Calculated properties

r2SCAN meta-GGA gives monoclinic magnesium aluminum antimonide Mg$_{16}$Al$_{12}$Sb in Cm, monoclinic a principal component of the electric field gradient at the antimony site of 6.57 ×10²¹ V/m², an electric field gradient asymmetry η at the antimony nucleus of 0.30, a Sb quadrupolar coupling magnitude of 86.3 MHz and a Sb NQR frequency ν$_{NQR}$ (highest line) of 25.4 MHz. r2SCAN+rVV10 predicts that trigonal thallium lead dysprosium bromide TlPbDyBr$_{6}$ in P$\bar{3}$1c, trigonal has a principal component of the electric field gradient at the thallium site of 1.83 ×10²¹ V/m², an electric field gradient asymmetry η at the thallium nucleus of 0.00, a principal component of the electric field gradient at the lead site of 3.11 ×10²¹ V/m², an electric field gradient asymmetry η at the lead nucleus of 0.00, a principal component of the electric field gradient at the bromine site of -11.4 ×10²¹ V/m² and an electric field gradient asymmetry η at the bromine nucleus of 0.26. r2SCAN+rVV10 gives monoclinic C$_{8}$H$_{12}$Cu$_{2}$O$_{8}$P$_{2}$ in P2$_{1}$/c, monoclinic a principal component of the electric field gradient at the copper site of -12.9 ×10²¹ V/m², an electric field gradient asymmetry η at the copper nucleus of 0.36, a Cu quadrupolar coupling magnitude of 68.9 MHz, a Cu NQR frequency ν$_{NQR}$ (highest line) of 35.2 MHz, a principal component of the electric field gradient at the phosphorus site of -2.39 ×10²¹ V/m² and an electric field gradient asymmetry η at the phosphorus nucleus of 0.02. r2SCAN meta-GGA predicts that monoclinic Ca-In-Ga compound Ca$_{3}$In$_{3}$Ga in C2/m, monoclinic has a principal component of the electric field gradient at the gallium site of -1.83 ×10²¹ V/m², an electric field gradient asymmetry η at the gallium nucleus of 0.80, a Ga quadrupolar coupling magnitude of 7.57 MHz and a Ga NQR frequency ν$_{NQR}$ (highest line) of 4.17 MHz.